{"formula": "C54-type TiSi2(010)–CuAu(101) interface", "xc": "r2SCAN+rVV10", "ideal work of separation (W_sep) [J/m^2]": 2.84, "work of adhesion W_ad (at most 2γ_metal) [J/m^2]": 2.81, "Young contact angle θ_Y [deg]": 0, "interfacial separation [angstrom]": 1.60}
{"formula": "ZrTe", "sg": "P4/nmm", "xc": "DFT-PBEsol", "remark": "without LO-TO splitting", "top zone-centre optical mode [cm-1]": 186}